Calculated properties

formula, space group, case, functional, remark, result
In2AsP, I-42d, "O on P's site, in the growth that favours it most", r2SCAN+rVV10 with HSE06 band edges, -, formation energy in the +1 charge state with the Fermi level at the valence band maximum 0.92 eV; formation energy in the 0 charge state with the Fermi level at the valence band maximum 1.78 eV; formation energy in the -1 charge state with the Fermi level at the valence band maximum 2.92 eV
monoclinic Y2O3, C2/m, "O vacancy, site 4i at 0.03 0 0.66, in the growth that favours it most", r2SCAN with HSE06 band edges, further charges may be stable, formation energy in the +2 charge state with the Fermi level at the valence band maximum -7.44 eV; formation energy in the +1 charge state with the Fermi level at the valence band maximum -3.75 eV; formation energy in the 0 charge state with the Fermi level at the valence band maximum 0.62 eV; formation energy in the -1 charge state with the Fermi level at the valence band maximum 5.74 eV; formation energy in the -2 charge state with the Fermi level at the valence band maximum 11.16 eV
calcium pyrovanadate (Ca2V2O7), C2/m, "La at the Ca position, in the growth that favours it most", r2SCAN with HSE06 band edges, further charges may be stable, formation energy in the +1 charge state with the Fermi level at the valence band maximum -2.99 eV
La2Zr2O7, C2/m, "Mn on Zr's site, in the growth that favours it most", r2SCAN with HSE06 band edges, -, formation energy in the -1 charge state with the Fermi level at the valence band maximum 4.36 eV; formation energy in the -2 charge state with the Fermi level at the valence band maximum 8.03 eV; formation energy in the -3 charge state with the Fermi level at the valence band maximum 14.29 eV
C6H4Ag2N8, Pna2_1, "C vacancy, site 4a at 0.15 0.97 0.15, in equilibrium with the phases into which the crystal would decompose", r2SCAN+rVV10 with HSE06 band edges, -, formation energy in the 0 charge state with the Fermi level at the valence band maximum 0.69 eV
molybdic anhydride (MoO3), Pna2_1, "N at the O position, site 4a at 0.25 0.27 0.04, in the growth that favours it most", r2SCAN with HSE06 band edges, -, formation energy in the +3 charge state with the Fermi level at the valence band maximum -1.21 eV; formation energy in the +2 charge state with the Fermi level at the valence band maximum 0.40 eV; formation energy in the 0 charge state with the Fermi level at the valence band maximum 4.49 eV; formation energy in the -1 charge state with the Fermi level at the valence band maximum 5.96 eV
Lu4Zr3O12, P1, "Hf on Lu's site, site 1a at 0 0 0, in the growth that favours it most", r2SCAN with HSE06 band edges, further charges may be stable, formation energy in the +1 charge state with the Fermi level at the valence band maximum -4.60 eV; formation energy in the -1 charge state with the Fermi level at the valence band maximum 5.61 eV
Rb2Li14Pb3O14 (rubidium lithium lead oxide), Immm, "F at the O position, site 8m at 0.29 0 0.25, in the growth that favours it most", r2SCAN with HSE06 band edges, further charges may be stable, formation energy in the +1 charge state with the Fermi level at the valence band maximum -1.43 eV; formation energy in the -1 charge state with the Fermi level at the valence band maximum 4.17 eV
In2TeSe, P-6m2, "Te vacancy, in the growth that favours it most", r2SCAN+rVV10 with HSE06 band edges, -, formation energy in the +2 charge state with the Fermi level at the valence band maximum 1.74 eV; formation energy in the +1 charge state with the Fermi level at the valence band maximum 1.35 eV; formation energy in the 0 charge state with the Fermi level at the valence band maximum 0.85 eV; formation energy in the -1 charge state with the Fermi level at the valence band maximum 1.78 eV; formation energy in the -2 charge state with the Fermi level at the valence band maximum 3.00 eV
CaGa2O4, P21/c, "Mg on Ga's site, site 4e at 0.24 0.06 0.37, in the growth that favours it most", r2SCAN with HSE06 band edges, -, formation energy in the +2 charge state with the Fermi level at the valence band maximum 1.07 eV; formation energy in the +1 charge state with the Fermi level at the valence band maximum 1.90 eV; formation energy in the 0 charge state with the Fermi level at the valence band maximum 2.83 eV; formation energy in the -1 charge state with the Fermi level at the valence band maximum 3.95 eV
wurtzite GaN, P63mc, "interstitial Cr, in the growth that favours it most", r2SCAN with HSE06 band edges, further charges may be stable, formation energy in the +3 charge state with the Fermi level at the valence band maximum 0.40 eV; formation energy in the +2 charge state with the Fermi level at the valence band maximum 2.02 eV; formation energy in the +1 charge state with the Fermi level at the valence band maximum 4.40 eV
cubic caesium potassium antimonide, -, "Sb vacancy, in the growth that favours it most", r2SCAN+rVV10 with HSE06 band edges, -, formation energy in the +3 charge state with the Fermi level at the valence band maximum -0.13 eV; formation energy in the +2 charge state with the Fermi level at the valence band maximum -0.50 eV; formation energy in the +1 charge state with the Fermi level at the valence band maximum 0.05 eV; formation energy in the 0 charge state with the Fermi level at the valence band maximum 1.81 eV